crystal  space group  theory  k (film, λ = 365 nm)  film refractive index at 365 nm
rhombohedral Ba2N  R-3m  r2SCAN, with independent particles  1.51  1.89
hexagonal VTe2  P-6m2  r2SCAN+rVV10, with independent particles  2.69  3.14
rhombohedral Cu3Mn3Te8  R-3m  r2SCAN, with independent particles  1.48  1.95
monoclinic Sc2Zr3Ge4  P21/c  r2SCAN, with independent particles  2.22  2.86
monoclinic La6Ir2O  P21/c  r2SCAN, with independent particles  2.32  2.37
Cu3Au-type MgPt3  -  r2SCAN, with independent particles  2.94  1.68